{"compound": "Cs4Au7Sn2", "space_group": "R-3m", "method": "GGA-PBEsol", "unit cell volume (hexagonal axes) [Å³]": 1193, "number of formula units Z": 3}
{"compound": "MnVSe2", "space_group": "No. 123", "method": "r²SCAN", "unit cell volume [Å³]": 77.56, "number of formula units Z": 1}